DFT results

With HSE06, we obtain for rhombohedral SnMgPb₂Te₄ in R3m ((112̄0) biaxial strain, ε = -1%) a min. optical phonon freq. at Γ (imag. as negative) of 32.54 cm-1.
Calculations on rhombohedral Cd₂AsCl in R3m with PET-OMAD-S (machine-learned potential) (remark: without LO-TO splitting) yield a top zone-centre optical mode of 222 cm-1.
With r²SCAN, we obtain for hexagonal Au₄AgY in P6/mmm a shortest Au–Au bond length of 2.71 Å, a closest Ag–Au contact distance of 3.08 Å and a closest Y–Ag contact distance of 3.09 Å.
Calculations on tetragonal AuTiHf₂C in P4/mmm with r²SCAN yield an avg. Bader vol. (Hf) of 13.8 Å³, an avg. Bader vol. (Ti) of 10.7 Å³, an avg. Bader vol. (Au) of 30.7 Å³ and an avg. Bader vol. (C) of 13.5 Å³.
With SevenNet-0 (machine-learned potential), we obtain for monoclinic GaIn₃As₃Sb in Cm a heat of formation of -0.21 eV/atom.
With r²SCAN, we obtain for orthorhombic Ag₃MgBa₂ in Fmmm a barium 5p occupation number per atom of 6.0, a band center ε_5p − EF of occupied Ba states of -14.29 eV, a silver 4d occupation number per atom of 9.9 and a band center ε_4d − EF of occupied Ag states of -4.96 eV.
Calculations on a neutral Bi vacancy (V_Bi) (site 4 of 4) in monoclinic Bi₄Ga₄CdS in Cm (30-site supercell, all Δμ = 0 relative to the elemental phases) with r²SCAN (remark: doubtful: it includes the strain energy of another functional's geometry) yield a formation energy E_f of 2.46 eV.
With r²SCAN, we obtain for rhombohedral Cs₂B₁₂Cl₁₂ in R3̄ a K/μ of 2.08, a compressional wave velocity of 2.23 km/s, a transverse sound velocity of 1.21 km/s, an average elastic wave velocity vm of 1.35 km/s, a θD of 140 K and a glass limit of κ_lat of 0.31 W m⁻¹ K⁻¹.
With r²SCAN, we obtain for a hexagonal Al₃PtSc₃Ge₂(0001) slab in P6̄2m (terminated by Al₃Ge₂ over Sc₃Pt) a work function φ of 4.75 eV.
With r²SCAN, we obtain for Sb-121 Mossbauer data on monoclinic SnPd₈Sb₂ in Cm a chemical isomer shift of antimony with respect to InSb of 1.83 mm/s, a quadrupole coupling eQV_zz at the Sb site of 3.52 mm/s, a Sb-site Vzz of -8.03 ×10²¹ V/m² and a quadrupole asymmetry parameter for antimony of 0.82.
With optB88-vdW, we obtain for K2Ag2CuPdS4 in Cm (on the lattice of K2Na2CuPdS4) (remark: doubtful: a control may not isolate what it is meant to, or may not be quite as described) a DOS within ~0.2 eV of EF of 0.227 states/eV per atom.
Calculations on monoclinic TiPt₂TeSe₅ in Cm with WC yield a heat of formation of -0.53 eV/atom.
Calculations on ScZr2Ti2 in P4/mbm with r²SCAN yield a Sc-site Vzz of 2.63 ×10²¹ V/m², a quadrupole asymmetry parameter for scandium of 0.00, a magnitude of CQ(Sc) of 14.0 MHz, a highest-frequency Sc NQR line of 3.00 MHz, a Zr-site Vzz of -4.52 ×10²¹ V/m² and a quadrupole asymmetry parameter for zirconium of 0.37.
With r²SCAN, we obtain for orthorhombic Ru₅Nb₂ScB₂ in Cmmm a plasma frequency of 2.89 eV, a Fermi velocity vF (rms) of 3.37 ×10⁵ m/s, a figure of merit ρ0λ of 21.3 ×10⁻¹⁶ Ω m², an ωp,min of 2.25 eV, a maximum plasma energy ħω_p of 3.73 eV and a product of bulk resistivity and mean free path (ρ0λ) along the optimal axis of 12.9 ×10⁻¹⁶ Ω m².
With r2SCAN+rVV10, we obtain for rhombohedral InB₄P₃Sb₂ in R3m (lattice parameters set to InB₄P₃As₂ values) a R(589 nm) of 38.10 %, an index of refraction n for 589 nm light of 2.723, a 589 nm extinction coefficient of 1.933, an index of refraction n for 193 nm light of 2.593 and a 193 nm extinction coefficient of 2.997.
With r²SCAN, we obtain for tetragonal CsBH₄ in P4₂/nmc an electron effective mass for density of states calculations of 1.8 m₀, a NC (300 K) of 6.3e+19 cm^-3, an energy distance from the lowest conduction band to the next of 0.00 eV, an effective mass of holes of 3.7 m₀, a valence-band density-of-states effective mass of 15 m₀ and an effective valence band density of states (300 K) of 1.4e+21 cm^-3.
Calculations on Ti3V3MoW2Co3 in Imm2 with PBEsol yield a polycrystalline P-wave velocity of 6.028 km/s, a polycrystalline transverse sound velocity of 3.201 km/s and a Debye temperature from elastic constants of 449.3 K.
With r2SCAN with HSE06 band edges, we obtain for a native N interstitial (Nᵢ) in monoclinic WScN₃ in P2₁/m (remark: further charges may be stable) a N_unpaired (q = +3) of 0.00, a N_unpaired (q = +1) of 0.00, a N_unpaired (q = 0) of 1, a N_unpaired (q = -1) of 0.00 and a N_unpaired (q = -3) of 0.00.
With r2SCAN+rVV10, we obtain for amorphous Sb22Ge14Se64 (remark: a learned potential made the glass) a ⟨Z*⟩ of Ge of 2.53 e, a ⟨Z*⟩ of Sb of 2.92 e and a ⟨Z*⟩ of Se of -1.56 e.
Calculations on monoclinic PuGaPbO₅ in C2/c with r2SCAN+U yield a magnetization of 0.29 T.
Calculations on the H-vacancy pair (Hᵢ–V_O) in hexagonal La₂O₃ in P3̄m1 with HSE06 yield a metastable (+3/+2) level relative to the valence band maximum of 3.38 eV, a metastable (+3/+2) level's depth below the conduction band minimum of 1.93 eV, a metastable (-1/-2) level relative to the valence band maximum of 4.77 eV and a metastable (-1/-2) level's depth below the conduction band minimum of 0.53 eV.
Calculations on Cd2GeSiP4 in I-4 with SevenNet-l3i5 (machine-learned potential) yield a bulk modulus B of 65 GPa.
Calculations on Pnma nickel germanide (101) with a Pnma ZrPtGe(001) overlayer with r2SCAN+rVV10 yield a work of separation of 3.02 J/m2, a minimum atom–atom distance between film and substrate of 2.48 Å and a work function of the film minus that of the substrate of -0.26 eV.
Calculations on monoclinic CdPbBr₂I₂ in C2/m with r²SCAN yield a calculated largest eigenvalue gap in the neighborhood of the Fermi level of 2.919 eV and a calculated ε(lowest unoccupied) − ε(highest occupied) of 2.919 eV.